First-principles data

| compound | space group | case | method | remark | result |
|---|---|---|---|---|---|
| Ag2Al2Se3S | C2 | Mg on Al's site | r2SCAN with HSE06 band edges | - | unpaired electrons (charge 0) 1; unpaired electrons (charge -1) 0.00 |
| In2 Mg1 Se2 Te2 | C2 | positive charge carriers (holes) | HSE06 + spin-orbit coupling | - | Seebeck coefficient at 600 K (doping 1e+18 per cm³) 573 μV/K; Seebeck coefficient at 600 K (doping 1e+19 per cm³) 379 μV/K; Seebeck coefficient at 600 K (doping 1e+20 per cm³) 209 μV/K; Seebeck coefficient at 600 K (doping 1e+21 per cm³) 97 μV/K |
| Ba1 O6 Os1 Rb2 | R3̄ | - | r2SCAN shifted to the HSE06 gap | - | calculated onset above band gap 0.52 eV; onset of direct absorption at 10 per μm 3.27 eV; direct absorption at 589 nm 0.00 per μm; efficiency of an ideal solar cell 0.5 μm thick by direct absorption 7.8 % |
| Bi2 Cu1 Fr5 | R3̄m | - | r2SCAN+rVV10 | - | field gradient Vzz (Cu) -6.77 ×10²¹ V/m²; field gradient's asymmetry (Cu) 0.00; quadrupole coupling size (Cu) 36.0 MHz; highest NQR line (Cu) 18.0 MHz; field gradient Vzz (Bi) 2.14 ×10²¹ V/m²; field gradient's asymmetry (Bi) 0.00 |
| amorphous C63Si32H5 at 2.462 g/cm³ | - | - | r2SCAN+rVV10 | a learned potential made the glass; this method failed its lab check; its conductivities tend to be low | Allen-Feldman thermal conductivity (100 K) 0.430 W/(m K); Allen-Feldman thermal conductivity (150 K) 0.673 W/(m K); Allen-Feldman thermal conductivity (200 K) 0.849 W/(m K); Allen-Feldman thermal conductivity (250 K) 0.972 W/(m K); Allen-Feldman thermal conductivity (400 K) 1.17 W/(m K); Allen-Feldman thermal conductivity (500 K) 1.23 W/(m K) |
| Au1 C1 Ta2 | R3̄m | - | r2SCAN | - | states at the Fermi level 0.48 per eV per atom |
| Co2 Cr1 | Cmcm | ε_biax = -2% in the (001) plane | PET-OMat-S (machine-learned potential) | - | energy relative to the unstrained cell 12.99 meV/atom; mean in-plane stress, positive in tension -10.42 GPa |
| orthorhombic zinc germanium dinitride | - | point defect Nᵢ, reservoirs: phases into which the host would decompose | r2SCAN with HSE06 band edges | - | formation energy with Fermi level at valence band top (charge +3) 3.09 eV; formation energy with Fermi level at valence band top (charge +2) 2.59 eV; formation energy with Fermi level at valence band top (charge +1) 3.53 eV; formation energy with Fermi level at valence band top (charge 0) 5.17 eV; formation energy with Fermi level at valence band top (charge -1) 7.91 eV |
| Cu3 In1 O6 | R3̄m | - | r2SCAN | - | magnetic moment 0.00 μB/atom |
| melt-quenched amorphous Se-Ge-Sb (25 at.% Ge and 16 at.% Sb, balance Se) | - | - | r2SCAN+rVV10 | a learned potential made the glass; its conductivities tend to be high | Cahill-Pohl minimum thermal conductivity at 300 K 0.29 W/(m K); Cahill-Pohl minimum thermal conductivity at high temperature 0.29 W/(m K); longitudinal speed of sound 2.37 km/s; transverse speed of sound 1.31 km/s |
| P1 Sc1 Se4 | P1̄ | - | r2SCAN+rVV10 shifted to the HSE06 gap | - | calculated onset above band gap 0.20 eV; onset of direct absorption at 10 per μm 2.87 eV; direct absorption at 589 nm 1.2 per μm; efficiency of an ideal solar cell 0.5 μm thick by direct absorption 20.4 % |
| CsAgAlF6 | C2 | on the lattice of RbAgAlF6 | SevenNet-l3i5 (machine-learned potential) | doubtful | lowest optical phonon at the zone centre (negative if imaginary) 45.53 cm⁻¹ |
| crystalline Al₃Re gate on a-ZrO₂ | - | - | r2SCAN | a learned potential made the glass | work function of the parted electrode 4.286 eV; unrelaxed work of separation 2.644 J/m² |
| Co2 F6 Zn1 | P3̄1m | - | r2SCAN+U | - | quadrupole coupling size (Co) 99.4 MHz; highest NQR line (Co) 21.3 MHz; field gradient Vzz (F) -8.19 ×10²¹ V/m²; field gradient's asymmetry (F) 0.74 |
| Cu1 Ir2 Sn1 | Fm3̄m | - | r2SCAN | - | plasma frequency 5.76 eV; rms Fermi velocity 7.83 ×10⁵ m/s; resistivity times mean free path 12.1 ×10⁻¹⁶ Ω m² |
| Ba2 Pd1 Zn3 | Fmmm | - | r2SCAN | - | permittivity at 633 nm (ε1) -11; permittivity at 633 nm (ε2) 11 |